a learned potential, on a structure that the potential relaxed and DFT didn't predicts that tetragonal AuMoNbTa in P4/nmm, tetragonal has an equilibrium volume V0 from ML force field relaxation only (no DFT relaxation) of 16.90 Å³/atom, a ΔEf with both energy and relaxation from an ML potential instead of DFT of -0.106 eV/atom and a ΔE_MLIP vs. competing phases (MLIP-relaxed, not DFT-relaxed) of 79 meV/atom.